Computed values

Ag3 Ga2 Mg4 (space group C2/m, no. 12) by r2SCAN => cell volume V 324.9 Å³, number of atoms in the cell 18
BiSc2InN4 (space group P4/mmm) by PET-OMat-S (machine-learned potential) => cell volume V 107.3 Å³, number of atoms in the cell 8
B3 H1 Ir4 (space group I4/mcm, no. 140) by PBEsol => cell volume V 325.1 Å³, number of atoms in the cell 32
Fe9 N2 Pd3 (space group P-3m1, no. 164) by r2SCAN => cell volume V (Z = 1) 165.2 Å³
Co1 Mn7 (space group Im-3m, no. 229) by r2SCAN => cell volume V 223.7 Å³, number of atoms in the cell 16
TiPtZn2 (space group F-43m) by r2SCAN => cell volume V (Z = 4) 232.6 Å³
CaAu2Si2 (space group I4/mmm) by r2SCAN => cell volume V 188.5 Å³, number of atoms in the cell 10
Mo3 N1 (space group R-3c, no. 167) by r2SCAN+SOC => cell volume V (hexagonal axes) 315.3 Å³, number of formula units Z 6